Simulation summary

RhSCl (P6_3mc, hexagonal), carriers: electrons by HSE06 → effective mass m* of electrons along the axis of smallest mass from the HSE06 hybrid functional 1.06 m_0, largest principal electron effective mass (HSE06) 2.32 m_0, assured electron DOS mass m_de calculated with the HSE06 hybrid functional 1.97 m_0, electron complexity factor (HSE06) 4.2, assured n-type complexity factor calculated with the HSE06 hybrid functional 2.9, minimum vertical separation between the two lowest conduction bands near the CBM (HSE06) 0.13 eV